Computed values

gallium hafnium oxide Ga2HfO5 (Cmcm, orthorhombic)
functional: a search for hops corrected in HSE06 (with a learned potential, which alone relaxed some or all structures)
remark: here with no correction for the supercell's size
migration barrier for interstitial Cu along the easiest path, by HSE06: 0.672 eV

amorphous Ge33As30Sb6Te31
functional: r2SCAN+rVV10
remark: a learned potential made the glass; its conductivities tend to be high
Cahill-Pohl minimum thermal conductivity at 300 K: 0.35 W/(m K)
Cahill-Pohl minimum thermal conductivity at high temperature: 0.35 W/(m K)
longitudinal speed of sound: 2.81 km/s
transverse speed of sound: 1.58 km/s

Al3AuPtNiZr3 (P-6, hexagonal)
functional: r²SCAN
states at the Fermi level per eV per atom of its element (Zr 4d): 0.73
states at the Fermi level per eV per atom of its element (Ni 3d): 0.24
states at the Fermi level per eV per atom of its element (Pt 5d): 0.19
states at the Fermi level per eV per atom of its element (Au 5d): 0.096
states at the Fermi level per eV per atom of its element (Al 3p): 0.23

Ni6Cu2Al intermetallic (P4_2/mnm, tetragonal)
functional: r²SCAN
mean Bader basin volume (Ni): 11.6 Å³
mean Bader basin volume (Cu): 11.4 Å³
mean Bader basin volume (Al): 5.2 Å³

titanium aluminum antimonide Ti6AlSb2 (P-62m, hexagonal)
functional: r²SCAN
electrons per atom (filled shells, Ti 3d): 3.0
band centre from the Fermi level (filled shells, Ti 3d): -1.29 eV
electrons per atom (filled shells, Al 3p): 2.6
band centre from the Fermi level (filled shells, Al 3p): -2.08 eV
electrons per atom (filled shells, Sb 5s): 1.5
band centre from the Fermi level (filled shells, Sb 5s): -10.33 eV

ZrTeS (P-3m1, trigonal)
functional: r2SCAN+rVV10
shear modulus: 21 GPa
Young's modulus: 52 GPa

La2TeF4 (R-3m, rhombohedral), calculated at 600 K
functional: r²SCAN
frequency below which heat is carried in 100 nm grains (50%): 64 cm-1
frequency below which heat is carried in 100 nm grains (90%): 163 cm-1

interface of germanium with Si1−xSnx (x = 0.09375), coherently strained to (001)-oriented Ge
functional: HSE06+SOC
electron barrier from the first layer into the second: -0.581 eV
computed first layer's gap: 0.716 eV

Ba5CuC2O2 (C2/m)
functional: r²SCAN
volume: 30 Å³ per atom

rubidium cobalt neptunium nitride RbCoNpN3 (P-1, triclinic)
functional: r2SCAN shifted to the HSE06 gap
refractive index at 589 nm (at 57° from c): 2.63
refractive index at 589 nm (at 35° from b): 2.20
refractive index at 589 nm (at 32° from a): 3.61

silver zinc gallium sulfide AgZn3GaS5 (P1, triclinic), Al on the Zn site (Al_Zn), at (0.5, 0.34, 1.0), Wyckoff 1a
functional: DD-RSH-CAM
transition level above valence band (+1/0): 3.47 eV
transition level below conduction band (+1/0): 0.04 eV

WCrRuPt (Pmmm)
functional: r2SCAN+SOC
magnetic anisotropy constant: 0.22 MJ/m³
magnetic anisotropy energy: 0.076 meV per magnetic atom

La5Ru3Al2 intermetallic (I2_13, cubic), (1 0 0)-oriented surface, outermost layer a half-occupied layer of La2Ru2, subsurface La
functional: r²SCAN
work function: 2.7 eV

3C-silicon carbide, Al–P complex (Al_Si–P_Si)
functional: HSE06
remark: Al_Si(0) may not be converged
binding energy (positive if they attract) (Fermi level at the valence band's top): 0.26 eV
binding energy (positive if they attract) (between neutral defects): 2.48 eV

ZrMn6GaSn5 intermetallic (P-6m2, hexagonal)
functional: r²SCAN
nearest neighbours (Mn–Ga): 2.66 Å
nearest neighbours (Mn–Sn): 2.69 Å
nearest neighbours (Zr–Sn): 2.97 Å

yttrium rhodium aluminum germanide Y2RhAl4Ge2 (I4/mmm, tetragonal)
functional: r²SCAN
volume: 19 Å³ per atom